Calculated properties

optB86b-vdW run on plutonium osmium germanide (PuOs₂Ge₂) (No. 139) (remark: another spin order may be lower) finished: total spin moment = 5.07 μB/formula unit
r²SCAN run on manganese platinum oxide (MnPtO₄) (No. 14) finished: total spin moment = 0.00 μB/formula unit